Computed values

CuGaTeS in Cc, Mg on Cu's site
functional: HSE06
ε(+/0) − E_v: 1.61 eV
donor ionization energy (+/0): 0.01 eV

V2MnAg2BaO8 in P-3
functional: r²SCAN+U
4d orbital population per Ag atom (occupied states): 9.9
centre of gravity of the occupied Ag 4d states with respect to the top of the valence band: -2.09 eV
5p orbital population per Ba atom (occupied states): 5.9
centre of gravity of the occupied Ba 5p states with respect to the top of the valence band: -11.82 eV
3d orbital population per Mn atom (occupied states): 5.1
centre of gravity of the occupied Mn 3d states with respect to the top of the valence band: -2.20 eV